Computed values

According to r²SCAN+U, alpha-MnO2H (at 600 K) has a frequency below which heat is carried in 100 nm grains (50%) of 139 cm-1 and a frequency below which heat is carried in 100 nm grains (90%) of 316 cm-1.

At the r2SCAN meta-GGA level, LiInW2O8 (C2/c) (at 300 K) shows a frequency below which heat is carried in 100 nm grains (50%) of 65 cm-1 and a frequency below which heat is carried in 100 nm grains (90%) of 310 cm-1.